r²SCAN run on monoclinic nickel palladium telluride (Ni2PdTe2) (C2/c) finished: E_hull = 117 meV per atom, atomisation energy per atom = 3.71 eV per atom, DOS(EF) = 0.63 per eV per atom, unrenormalised electronic heat capacity coefficient = 7.50 mJ/(mol K²), D_calc = 8.89 g/cm^3, heat of formation with spin-orbit effects included = -0.114 eV per atom
r²SCAN run on hexagonal intermetallic Pd2ZrSn (P6_3/mmc) finished: E_hull = 73 meV per atom, atomisation energy per atom = 5.01 eV per atom, DOS(EF) = 0.68 per eV per atom, unrenormalised electronic heat capacity coefficient = 6.40 mJ/(mol K²), D_calc = 9.46 g/cm^3, heat of formation with spin-orbit effects included = -0.723 eV per atom
r²SCAN run on Ti6Nb2Pd (P-1) finished: E_hull = 66 meV per atom, atomisation energy per atom = 5.09 eV per atom, DOS(EF) = 1.23 per eV per atom, unrenormalised electronic heat capacity coefficient = 26.01 mJ/(mol K²), D_calc = 6.31 g/cm^3
r²SCAN run on Hf4GaAsN2 (P-6m2) finished: E_hull = 112 meV per atom, atomisation energy per atom = 6.38 eV per atom, DOS(EF) = 0.33 per eV per atom, unrenormalised electronic heat capacity coefficient = 6.24 mJ/(mol K²), D_calc = 12 g/cm^3, heat of formation with spin-orbit effects included = -1.284 eV per atom